Simulation summary

rhombohedral niobium gallium phosphide Nb<sub>2</sub>GaP [#166] / OFR2 / formation energy -0.46 eV atom⁻¹
Cu2BeO3 [Pmmn] / r2SCAN+U+rVV10 / formation energy -1.32 eV atom⁻¹
rhombohedral Cu<sub>2</sub>S<sub>3</sub>O<sub>12</sub> [#148] / DFT-r2SCAN / formation energy -1.11 eV atom⁻¹
orthorhombic PuLa<sub>3</sub>O<sub>4</sub>Cl<sub>4</sub> [#25] / r2SCAN+U / formation energy -3.46 eV atom⁻¹
BaCe2CoN4 [Cmcm] / DFT-r2SCAN / formation energy -1.18 eV atom⁻¹
orthorhombic TlB<sub>3</sub>O<sub>5</sub> [#19] / DFT-r2SCAN / formation energy -2.34 eV atom⁻¹
rhombohedral NiGeB<sub>2</sub>O<sub>6</sub> [#148] / r2SCAN+U / formation energy -2.17 eV atom⁻¹
rhombohedral lead zirconium titanium oxide Pb<sub>4</sub>Zr<sub>3</sub>TiO<sub>12</sub> [#160] / DFT-HSE06 / formation energy -2.48 eV atom⁻¹